Calculated properties

Within r2SCAN+rVV10, Pm2AsS [I41/amd] is found to have a unit cell volume (16 atoms) of 396.3 Å³. Within r2SCAN+rVV10, HfLa$_{3}$As$_{4}$ [#65] is found to have a unit cell volume of 422.4 Å³ and a number of atoms in the cell of 16. AgCuB$_{2}$S$_{4}$ [#82] was studied in PBEsol, where its unit cell volume (Z = 2) equals 236.0 Å³. VNbO$_{4}$F$_{2}$ [#14] was studied in r2SCAN+rVV10, where its unit cell volume equals 810.9 Å³ and its number of formula units Z equals 8. Within r²SCAN, AuAgS$_{3}$ [#14] is found to have a unit cell volume (Z = 4) of 451.6 Å³. cubic CsHgCl3 [Pm-3m] was studied in RPBE, where its unit cell volume equals 159.3 Å³ and its number of atoms in the cell equals 5. gold [#12] was studied in PBEsol, where its unit cell volume equals 102.2 Å³ and its number of atoms in the cell equals 6. Zr$_{3}$Zn [#187] was studied in HISS+SOC, where its unit cell volume equals 88.04 Å³ and its number of formula units Z equals 1.